First-principles data

Ba3SrNb2O9 (P63/mmc) by r²SCAN => unit cell volume 499.2 Å³, number of formula units Z 2, volume per atom 16.64 Å³
HgBe4SSe4 (R3m) by r²SCAN => volume of the conventional unit cell (hexagonal axes) 562.1 Å³, number of formula units Z 3
Ta3Sn (Cmcm) by vdW-DF-C09 => volume of the unit cell (Z = 4) 297.4 Å³
PuRhBi (Pnma) by r²SCAN => unit cell volume (12 atoms) 278.6 Å³
Ni5Ge3 (Cm) by r²SCAN => volume of the unit cell (32 atoms) 393.3 Å³
Y6InAlN8 (C2/m) by PET-MAD-S 1.6 (machine-learned potential) => unit cell volume 434.9 Å³, number of atoms in the cell 32
Li5Sn2 (R-3m) by r²SCAN => unit cell volume (hexagonal axes, 21 atoms) 379.0 Å³
C6N6O3 (P21) by HSE06+D3 => cell volume (30 atoms) 400.5 Å³